{"formula": "tetragonal N₂TiZn", "sg": "#115", "xc": "evGW0 from r2SCAN", "smallest direct gap from eigenvalue self-consistent GW0 [eV]": 4.20}
{"formula": "tetragonal AlBe₂LiSe₄", "sg": "#82", "xc": "evGW0 from r2SCAN", "smallest direct gap from eigenvalue self-consistent GW0 [eV]": 4.51}